Formula; Symmetry; System; Method; Remark; Result
Cu2CdSnSe3Te; Cm; -1.5% biaxial strain in the (010) plane; DFT-r2SCAN; -; lowest optical phonon at the zone centre (negative if imaginary) 44.30 cm⁻¹
RbSbBrF₃; P1̄; -; DFT-r2SCAN; without LO-TO splitting; highest zone-center phonon 550 cm-1
Ba₂ZnBiAs; P2₁/m; electron transport; HSE06+SOC; -; "highest power factor over relaxation time (300 K) 18 ×10¹⁰ W/(m K² s); highest power factor over relaxation time (600 K) 40 ×10¹⁰ W/(m K² s); highest power factor over relaxation time (900 K) 58 ×10¹⁰ W/(m K² s)"
Cu₈O₇; Cm; -; DFT-r2SCAN; -; spin polarisation at Fermi level -100 %
AuSb₂Xe₂F₁₂; P1̄; -; r²SCAN+rVV10; -; "elastic constant (C11) 24.9 GPa; elastic constant (C12) 16.8 GPa; elastic constant (C13) 8.2 GPa; elastic constant (C22) 31.3 GPa; elastic constant (C23) 8.7 GPa; elastic constant (C33) 30.1 GPa"
Ca₂AgO₂(AsO₄); Cmc2₁; -; DFT-r2SCAN; -; "field gradient Vzz (Ag) -6.16 ×10²¹ V/m²; field gradient's asymmetry (Ag) 0.35; field gradient Vzz (Ca) -1.21 ×10²¹ V/m²; field gradient's asymmetry (Ca) 0.90; quadrupole coupling size (Ca) 1.20 MHz; highest NQR line (Ca) 0.234 MHz"
NaNbO₂; P6₃/mmc; -; r²SCAN+SOC; -; undoped Seebeck coefficient with scattering by density of states (900 K) 917 μV/K
YCuSeS; P3m1; -; DFT-r2SCAN; signs depend on the cell's orientation; "piezoelectric stress coefficient (e15) -0.21 C/m²; piezoelectric stress coefficient (e22) 0.22 C/m²; piezoelectric stress coefficient (e31) -0.09 C/m²; piezoelectric stress coefficient (e33) -0.02 C/m²"
ZrTaFe₂; P4/mmm; -; SevenNet-0 (machine-learned potential); -; formation energy -0.2 eV/atom
In₂AlGaSe₆; P1; +0.75% [001] uniaxial strain; DFT-r2SCAN; -; "energy relative to the unstrained cell 0.223 meV/atom; uniaxial stress, positive in tension 0.402 GPa"
RbAsCl₆; F4̄3m; -; r²SCAN+rVV10; -; "mean Bader charge (Rb) 0.88 e; mean Bader charge (As) 1.87 e; mean Bader charge (Cl) -0.46 e"
TaRuNiAl; F4̄3m; -; DFT (LDA); -; formation energy -0.5 eV/atom
Ni₄GeP; Pnma; -; DFT-r2SCAN; -; states at the Fermi level 0.40 per eV per atom
LiNiFeF6; P42nm; -; r²SCAN+U; -; "Curie temperature 77 K; mean field temperature 133 K; Curie Weiss temperature -92 K; magnon bandwidth 34 meV; spin wave stiffness 59 meV Å²; exchange stiffness 0.73 pJ/m"
Si₂(CN₂)N₂; Aea2; Taᵢ, at the chemical potentials of the host's decomposition phases; r²SCAN with HSE06 band edges; further charges may be stable; "formation energy with Fermi level at valence band top (charge -1) 8.50 eV; formation energy with Fermi level at valence band top (charge -2) 13.95 eV; formation energy with Fermi level at valence band top (charge -3) 19.33 eV"
monoclinic potassium dihydrogen phosphate; P2₁; -; DFT-r2SCAN; -; "electrons per atom (filled shells, O 2p) 5.1; band centre from the valence band top (filled shells, O 2p) -2.62 eV"
C₁₁H₁₈Cl₂N₄OPdS; P1̄; -; r²SCAN+rVV10; -; "electron mass (at 8° from [110]) 1.6 m_e; electron mass (at 12° from [1−10]) 8.0 m_e"
Sc₂TeS₂; Immm; electron transport; HSE06+SOC; -; highest power factor over relaxation time (with a coefficient of at least 100 microvolt per K, 300 K) 6.7 ×10¹⁰ W/(m K² s)
InHfRuO₆; P4₂nm; -; DFT-r2SCAN; -; "Neel temperature 48 K; mean field temperature 81 K; Curie Weiss temperature -113 K; magnon bandwidth 16 meV; fastest magnon speed 7.8 km/s; slowest magnon speed 2.6 km/s"
strontium zinc oxide; R3̄m; P = 3 GPa; DFT-HSE06; -; lowest optical phonon at the zone centre (negative if imaginary) 116.6 cm⁻¹
Co2RuAl3; P4/mmm; -; DFT-r2SCAN; -; "interband ε2 (3 eV) 9.4; interband ε2 (5 eV) 6.6"
BiNiCrO₅; P1̄; -; r²SCAN+U; -; "quadrupole coupling size (Ni) 5.81 MHz; highest NQR line (Ni) 2.94 MHz; field gradient Vzz (Cr) -7.21 ×10²¹ V/m²; field gradient's asymmetry (Cr) 0.36; quadrupole coupling size (Cr) 26.2 MHz; highest NQR line (Cr) 13.4 MHz"
RbYS₂(101̄4)/InP(110) interface; -; -; r²SCAN+rVV10; -; "work of separation 0.623 J/m²; shortest distance across 2.62 Å; interface dipole -1.41 eV"
La₆AsSe₅; C2/m; -; r²SCAN+rVV10; -; formation energy -2.2 eV/atom